Calculated properties

According to PET-OMat-S (machine-learned potential), Ba2 Ge1 Hf1 O6 in P4/mmm (uniaxial [100] strain of +2%, laterally clamped) has a strain energy of 4.404 meV per atom and a tension-positive uniaxial stress of 4.967 GPa.